Computed values

1. trigonal PtS2 (platinum disulfide) [P-3m1], lithium at an interstitial site: the study of a defect (r2SCAN+rVV10, against HSE06's band edges) defect's formation energy in mid-gap, under the growth that favours it 0.54 eV, interstitial's formation energy in mid-gap, from its element -1.58 eV
2. rutile FeF2 [P42/mnm]: revTPSS (remark: in its own antiferromagnetic order) net magnetic moment 0.0 μB/atom; vs expt.: FeF2 (amorphous): saturation moment per atom 1.3 μB (film, approximate; saturated at high field, below 21 K, magnetization)
3. orthorhombic AlGaTe3 [Imm2], (1+1) SL: r²SCAN volume 36 Å³/atom
4. monoclinic Nd(S2O7)(HSO4) [P21/c]: r²SCAN nearest neighbours (H–O) 1.00 Å, nearest neighbours (S–O) 1.44 Å, nearest neighbours (Nd–O) 2.38 Å